Calculated properties

Q: What does DFT (r2SCAN) give for GeRe2O6 (#60)?
A: The phonon mean free path at 50% cumulative lattice thermal conductivity at room temperature (BTE, r2SCAN) is 104.8 nm and the four-phonon scattering fraction for heat-carrying modes at room temperature from the Boltzmann transport equation with r2SCAN is 1.0 %.

Task: estimate the r2SCAN+rVV10 result for GeSb2Se4 (R3m).
Answer: phonon mean free path at 50% cumulative lattice thermal conductivity at room temperature (BTE, r2SCAN) 6.5 nm, isotropic average of the lattice thermal conductivity tensor at room temperature without isotopic disorder (phonon Boltzmann equation, r2SCAN meta-GGA) 1.35 W/m-K, four-phonon scattering fraction for heat-carrying modes at room temperature from the Boltzmann transport equation with r2SCAN 9.4 % and largest eigenvalue of κ_lat (r2SCAN, phonon BTE, T = 300 K) 1.79 W/m-K

Q: What does DFT (r2SCAN) give for CdPo (#216)?
A: The phonon mean free path at 50% cumulative lattice thermal conductivity at room temperature (BTE, r2SCAN) is 153.9 nm and the four-phonon scattering fraction for heat-carrying modes at room temperature from the Boltzmann transport equation with r2SCAN is 61.0 %.

Task: estimate the DFT (r2SCAN) result for the niobium nitride Nb3N2 (#167).
Answer: phonon mean free path at 50% cumulative lattice thermal conductivity at room temperature (BTE, r2SCAN) 110.1 nm and four-phonon scattering fraction for heat-carrying modes at room temperature from the Boltzmann transport equation with r2SCAN 11.1 %

Task: estimate the DFT (r2SCAN) result for the hafnium titanium nitride HfTi2N4 (#63).
Answer: phonon mean free path at 50% cumulative lattice thermal conductivity at room temperature (BTE, r2SCAN) 9.1 nm and four-phonon scattering fraction for heat-carrying modes at room temperature from the Boltzmann transport equation with r2SCAN 18.7 %

Task: estimate the r2SCAN+rVV10 result for the tin telluride Sn2Te3 (#166).
Answer: phonon mean free path at 50% cumulative lattice thermal conductivity at room temperature (BTE, r2SCAN) 15.4 nm and four-phonon scattering fraction for heat-carrying modes at room temperature from the Boltzmann transport equation with r2SCAN 7.8 %